Simulation summary

Task: estimate the SevenNet-l3i5 (machine-learned potential) result for cadmium metatantalate (P42/mnm, no. 136).
Answer: volume of the conventional unit cell (18 atoms) 230.7 Å³

Task: estimate the r²SCAN result for RuCo3 (P-6m2, no. 187).
Answer: volume of the conventional unit cell 46.28 Å³ and number of formula units Z 1

Task: estimate the MACE-MPA-0 (machine-learned potential) result for Ni5Pt6P (Immm, no. 71).
Answer: volume of the conventional unit cell 322.2 Å³ and number of atoms in the cell 24

Q: What does GGA-PBEsol give for AuMnSb (F-43m, no. 216)?
A: The volume of the conventional unit cell (Z = 4) is 254.6 Å³.

Task: estimate the LDA result for Mn2CrNb3Ge3 (Amm2, no. 38).
Answer: volume of the conventional unit cell (18 atoms) 249.8 Å³

Task: estimate the revPBE+D3 result for Cr5B3 (I4/mcm, no. 140).
Answer: volume of the conventional unit cell (32 atoms) 282.9 Å³

Task: estimate the optB88-vdW result for In2GaZnAu4Ba2 (C222, no. 21) (remark: doubtful: it relaxed to a cell whose proportions differ from the given one's by over 8%).
Answer: volume of the conventional unit cell (Z = 2) 510.8 Å³ and volume per atom 25.54 Å³

Task: estimate the GGA-PBE result for MoW3 (R-3m, no. 166).
Answer: volume of the conventional unit cell (hexagonal axes) 193.0 Å³ and number of atoms in the cell 12

Q: What does r2SCAN+rVV10 give for YTe (P63/mmc)?
A: The volume of the conventional unit cell (4 atoms) is 117.1 Å³.

Q: What does r²SCAN give for cuprous thiocyanate (Pbca, no. 61)?
A: The volume of the conventional unit cell is 513.6 Å³ and the number of formula units Z is 8.

Task: estimate the GGA-PBEsol result for CaSrAs4 (C2/m, no. 12).
Answer: volume of the conventional unit cell (12 atoms) 286.2 Å³ and volume per atom 23.85 Å³

Task: estimate the PET-OMat-S (machine-learned potential) result for Al2PtCo (P21, no. 4).
Answer: volume of the conventional unit cell 108.5 Å³ and number of formula units Z 2

Task: estimate the PET-OMat-S (machine-learned potential) result for BiSrSbO6 (P312, no. 149).
Answer: volume of the conventional unit cell (Z = 1) 143.2 Å³ and volume per atom 15.91 Å³

Q: What does PET-OMat-S (machine-learned potential) give for RhNb3 (Cmcm, no. 63)?
A: The volume of the conventional unit cell is 274.8 Å³, the number of atoms in the cell is 16 and the volume per atom is 17.18 Å³.

Q: What does PET-MAD-S 1.6 (machine-learned potential) give for AlGa3P2Sb2 (Amm2, no. 38)?
A: The volume of the conventional unit cell is 390.5 Å³ and the number of atoms in the cell is 16.

Q: What does B3PW91 give for Zn3Be3Se5Te (P3m1, no. 156)?
A: The volume of the conventional unit cell is 253.3 Å³ and the number of atoms in the cell is 12.